Simulation summary

[r2SCAN] tetragonal Al8Co2Fe2Zr (space group P4/nmm): cell volume V = 361.7 Å³, number of atoms in the cell = 26, volume per atom = 13.91 Å³
[r2SCAN] MgCd2O3 (space group Cmc21): cell volume V = 349.7 Å³, number of formula units Z = 4, volume per atom = 14.57 Å³
[PBE+D3(BJ)] cubic sodium tetraselenoantimonate: cell volume V (16 atoms) = 396.2 Å³, volume per atom = 24.77 Å³
[PET-MAD-S 1.6 (machine-learned potential)] orthorhombic Cl4F4KRb3 (space group Amm2): cell volume V = 577.0 Å³, number of formula units Z = 2
[PET-OMAD-S+D3(BJ) (machine-learned potential)] rhombohedral AlAsB3Sb3 (space group R3m): cell volume V (hexagonal axes) = 450.2 Å³, number of formula units Z = 3
[LDA] Cd2SSe (space group P3m1): cell volume V = 207.6 Å³, number of formula units Z = 2, volume per atom = 25.95 Å³
[GFN1-xTB (tight binding)] tetragonal ordered In0.125Ga0.625Al0.25N (space group P-42m): cell volume V (16 atoms) = 211.4 Å³
[HSE06] Mg2RhAl (space group P63/mmc): cell volume V (Z = 2) = 139.5 Å³